First-principles data

Task: estimate the BSE on r2SCAN result for LiAsF6·3H2O (P63mc).
Answer: linear dichroism of the O K edge 5.11 Mb and depth of the O K edge's first peak under the conduction band by the Bethe-Salpeter equation -0.1 eV

Q: What does BSE on r2SCAN give for Rb2PO3 (C2/m)?
A: The linear dichroism of the O K edge is 3.47 Mb and the depth of the O K edge's first peak under the conduction band by the Bethe-Salpeter equation is 1.3 eV.